{"compound": "tetragonal Co2Fe", "space_group": "No. 123", "method": "DFT (r2SCAN)", "second-order elastic constant C11 [GPa]": 300, "second-order elastic constant C12 [GPa]": 150, "second-order elastic constant C13 [GPa]": 150, "second-order elastic constant C33 [GPa]": 301, "second-order elastic constant C44 [GPa]": 152, "second-order elastic constant C66 [GPa]": 151}
{"compound": "orthorhombic GeNbTa", "space_group": "No. 62", "method": "DFT (r2SCAN)", "ΔE_f [eV atom⁻¹]": -0.47}
{"compound": "zincblende zinc sulphide", "system": "antisite S on the Zn sublattice (S_{Zn})", "method": "hybrid DFT (HSE06)", "ZPL position for hole capture by a center of charge -1 [eV]": 2.09, "reorganisation energy λ for hole capture by a centre of charge -1 [eV]": 1.32, "average phonon energy for hole capture in charge state -1 [meV]": 12, "Huang–Rhys factor (lower bound) for hole capture in the -1 charge state": 105.8, "classical nonradiative hole-trapping barrier (defect charge -1 before capture) [eV]": 0.11, "peak photon energy emitted if hole capture by the -1 charge state is radiative [eV]": 0.77}
{"compound": "orthorhombic potassium hypochromate", "space_group": "No. 42", "method": "hybrid DFT (HSE06)", "computed smallest direct gap [eV]": 2.67}
{"compound": "tetragonal N5Ta4", "space_group": "No. 87", "method": "DFT (r2SCAN)", "ε′(633 nm)": -1.3, "imaginary permittivity ε″ at 633 nm": 28}
{"compound": "β-bismuth niobate", "system": "substitutional F on the O site (F_{O}), Wyckoff site 2i, x = 0.46, y = 0.17, z = 0.86", "method": "r2SCAN with HSE06 band edges", "remark": "further charges may be stable", "no. of unpaired electrons for defect charge +1": 0.00, "no. of unpaired electrons for defect charge 0": 1}
{"compound": "MnP3O9", "space_group": "Cc", "method": "r2SCAN+U", "G [GPa]": 25.5, "Young's modulus [GPa]": 65.8, "Poisson's ratio σ": 0.29, "crystallographic density D_x [g/cc]": 2.98, "bulk modulus (K) [GPa]": 50.8, "universal anisotropy factor A_U": 8.1}
{"compound": "trigonal BaCu2P2Sr", "space_group": "No. 164", "method": "PBEsol+D3(BJ)", "ΔE_f [eV atom⁻¹]": -0.83}